DFT results

Pd2ZnAl3 (P4/mmm, No. 123) was studied in r2SCAN, where its unit cell volume equals 86.58 Å³, its number of atoms in the cell equals 6 and its volume per atom equals 14.43 Å³.